We ran r2SCAN on AgGe₂O₁₂Sc₂Sr₂V in C2/c, no. 15 and found that its unit cell volume (80 atoms) is 1098 Å³ and its volume per atom is 13.73 Å³.
We ran PET-MAD-S 1.6 (machine-learned potential) on AuHLaSb in P3m1, no. 156 and found that its volume of the conventional unit cell (4 atoms) is 83.70 Å³.
We ran rVV10 on ISeY in Pmmn, no. 59 and found that its conventional cell volume is 211.2 Å³ and its number of atoms in the cell is 6.
We ran r2SCAN+SOC on AlGaIn₂N₃Sb in Pm, no. 6 and found that its cell volume (8 atoms) is 135.0 Å³.
We ran MS2 on Ru in R3̄m, no. 166 and found that its volume of the conventional unit cell (hexagonal axes, 9 atoms) is 121.4 Å³ and its volume per atom is 13.49 Å³.
We ran HISS on Pd₂BiTe (palladium bismuth telluride) in P6̄m2, no. 187 and found that its volume of the unit cell is 87.09 Å³ and its number of atoms in the cell is 4.
When Al₄As₄MgSe in R3m, no. 160 is calculated with LDA, the unit cell volume (hexagonal axes) is 691.0 Å³ and the number of atoms in the cell is 30.
We ran LDA on HfZrO4 in Pmmn and found that its unit-cell volume (12 atoms) is 128.0 Å³.
When BiMgO₆Sb in P4₂nm, no. 102 is calculated with r2SCAN, the unit cell volume (18 atoms) is 215.2 Å³.
When BaAu₂PbO₄ (barium gold lead oxide) in C2/m, no. 12 is calculated with PBE, the volume of the unit cell (Z = 2) is 323.6 Å³ and the volume per atom is 20.22 Å³.
We ran PBEsol on FeZnTe₂ (iron zinc telluride) in R3m, no. 160 (remark: not the ground state) and found that its cell volume V (hexagonal axes) is 321.2 Å³ and its number of atoms in the cell is 12.
We ran LDA on Pt in Fm3̄m, no. 225 and found that its conventional cell volume is 59.03 Å³ and its number of atoms in the cell is 4.
When ZrAg4 in I4/m is calculated with PBEsol, the volume of the unit cell is 174.0 Å³ and the number of atoms in the cell is 10.
We ran PBEsol on HSbTe₃ in R3̄, no. 148 and found that its cell volume V (hexagonal axes) is 750.9 Å³ and its number of formula units Z is 6.
When intermetallic VAu₇ in I4/mmm, no. 139 is calculated with SevenNet-l3i5 (machine-learned potential), the cell volume V is 282.9 Å³ and the number of formula units Z is 2.
When Y2W2O7 in C2/m is calculated with r2SCAN+U, the unit cell volume is 547.4 Å³ and the number of atoms in the cell is 44.